DFT results

r2SCAN+rVV10 gives the francium copper iodide Fr₂CuI₅ (Fmmm) a mean Bader basin volume (Fr) of 45.2 Å³, a mean Bader basin volume (Cu) of 22.0 Å³ and a mean Bader basin volume (I) of 51.4 Å³.

r²SCAN predicts that the Ba-Ag-Al compound BaAg₄Al₆ (P6̄m2) has a mean Bader basin volume (Ba) of 25.5 Å³, a mean Bader basin volume (Ag) of 26.3 Å³ and a mean Bader basin volume (Al) of 13.7 Å³.

r²SCAN predicts that the Zr-Nb-Pd compound Zr₄NbPd₃ (P4/mmm) has a mean Bader basin volume (Zr) of 15.4 Å³, a mean Bader basin volume (Nb) of 22.3 Å³ and a mean Bader basin volume (Pd) of 22.6 Å³.

r²SCAN gives the Fe-Ni compound FeNi (Pnma) a mean Bader basin volume (Fe) of 10.8 Å³ and a mean Bader basin volume (Ni) of 11.8 Å³.

r2SCAN+rVV10 predicts that the potassium zirconium tin telluride K₂ZrSnTe₄ (P2/m) has a mean Bader basin volume (K) of 22.5 Å³, a mean Bader basin volume (Zr) of 15.9 Å³, a mean Bader basin volume (Sn) of 24.5 Å³ and a mean Bader basin volume (Te) of 46.4 Å³.

r²SCAN predicts that the palladium copper phosphide Pd₈CuP₂ (C2/m) has a mean Bader basin volume (Pd) of 15.7 Å³, a mean Bader basin volume (Cu) of 12.2 Å³ and a mean Bader basin volume (P) of 11.6 Å³.

r²SCAN gives Ca₂H₃Br (P3̄m1) a mean Bader basin volume (Ca) of 13.2 Å³, a mean Bader basin volume (H) of 10.1 Å³ and a mean Bader basin volume (Br) of 33.4 Å³.

r2SCAN+U gives Fe2TeO6 (P42/mnm) a mean Bader basin volume (Fe) of 7.6 Å³, a mean Bader basin volume (Te) of 8.5 Å³ and a mean Bader basin volume (O) of 12.3 Å³.

r²SCAN gives the cesium silver calcium fluoride Cs₄Ag₃CaF₁₂ (Im3̄m) a mean Bader basin volume (Cs) of 31.3 Å³, a mean Bader basin volume (Ag) of 14.6 Å³, a mean Bader basin volume (Ca) of 11.3 Å³ and a mean Bader basin volume (F) of 14.4 Å³.

r²SCAN gives Cu2GaTeS2 (Cc) a mean Bader basin volume (Cu) of 14.1 Å³, a mean Bader basin volume (Ga) of 14.6 Å³, a mean Bader basin volume (Te) of 33.6 Å³ and a mean Bader basin volume (S) of 23.8 Å³.

r2SCAN+rVV10 gives Ag2Ge3Br8 (C2/m) a mean Bader basin volume (Ag) of 19.7 Å³, a mean Bader basin volume (Ge) of 17.6 Å³ and a mean Bader basin volume (Br) of 33.4 Å³.

r²SCAN gives the Sc-Mn-Zn compound Sc₄MnZn (P1̄) a mean Bader basin volume (Sc) of 16.3 Å³ and a mean Bader basin volume (Zn) of 31.3 Å³.

r²SCAN predicts that U2OsAl3 (P63/mmc) has a mean Bader basin volume (U) of 21.9 Å³, a mean Bader basin volume (Os) of 31.7 Å³ and a mean Bader basin volume (Al) of 12.5 Å³.

r²SCAN predicts that SrGd2O4 (Fd-3m) has a mean Bader basin volume (Sr) of 20.4 Å³, a mean Bader basin volume (Gd) of 15.0 Å³ and a mean Bader basin volume (O) of 17.9 Å³.

r2SCAN+rVV10 gives the potassium neptunium vanadium selenide K₃NpV₂Se₆ (C2/m) a mean Bader basin volume (K) of 20.8 Å³, a mean Bader basin volume (Np) of 20.4 Å³, a mean Bader basin volume (V) of 11.7 Å³ and a mean Bader basin volume (Se) of 33.1 Å³.

r²SCAN predicts that the La-Cu-Au compound La₃Cu₄Au₂ (C2/m) has a mean Bader basin volume (La) of 22.3 Å³, a mean Bader basin volume (Cu) of 18.9 Å³ and a mean Bader basin volume (Au) of 27.4 Å³.

r2SCAN+rVV10 gives C28H12F4I2N2 (P-1) a mean Bader basin volume (C) of 10.4 Å³, a mean Bader basin volume (H) of 6.4 Å³, a mean Bader basin volume (N) of 15.4 Å³, a mean Bader basin volume (I) of 42.9 Å³ and a mean Bader basin volume (F) of 16.2 Å³.

r²SCAN gives the Pt-Cu-Zn-Sn compound PtCuZn₃Sn₂ (P6₃/mmc) a mean Bader basin volume (Pt) of 23.4 Å³, a mean Bader basin volume (Cu) of 14.4 Å³, a mean Bader basin volume (Zn) of 14.6 Å³ and a mean Bader basin volume (Sn) of 20.7 Å³.

r2SCAN+rVV10 predicts that the Cs-Ca-Cd-Bi compound Cs₂CaCdBi₂ (P4̄m2) has a mean Bader basin volume (Cs) of 43.0 Å³, a mean Bader basin volume (Ca) of 16.1 Å³, a mean Bader basin volume (Cd) of 29.3 Å³ and a mean Bader basin volume (Bi) of 54.7 Å³.

r2SCAN+rVV10 predicts that K3LiU2S6 (C2/m) has a mean Bader basin volume (K) of 20.8 Å³, a mean Bader basin volume (Li) of 4.3 Å³, a mean Bader basin volume (U) of 19.7 Å³ and a mean Bader basin volume (S) of 33.3 Å³.

r²SCAN predicts that the Y-Ni-Sn compound YNi₄Sn (Cmmm) has a mean Bader basin volume (Y) of 14.9 Å³, a mean Bader basin volume (Ni) of 13.9 Å³ and a mean Bader basin volume (Sn) of 19.6 Å³.

r²SCAN predicts that the Zr-Au compound Zr₅Au₃ (P6₃/mcm) has a mean Bader basin volume (Zr) of 16.7 Å³ and a mean Bader basin volume (Au) of 27.7 Å³.

r²SCAN predicts that the Mg-Pt-Sn compound Mg₃Pt₁₂Sn (P4/mmm) has a mean Bader basin volume (Mg) of 4.9 Å³, a mean Bader basin volume (Pt) of 18.2 Å³ and a mean Bader basin volume (Sn) of 13.3 Å³.

r²SCAN predicts that the Co-Zn-Sn compound CoZnSn (P2₁/m) has a mean Bader basin volume (Co) of 13.3 Å³, a mean Bader basin volume (Zn) of 14.4 Å³ and a mean Bader basin volume (Sn) of 22.2 Å³.